Task: estimate the a search for hops corrected in HSE06 (with a learned potential, which alone relaxed some or all structures) result for ThZrO4 in P21 (ion: Cu, by: interstitial, directions: 1).
Answer: HSE06-calculated migration energy E_m of Cu_i along the easiest route 0.91 eV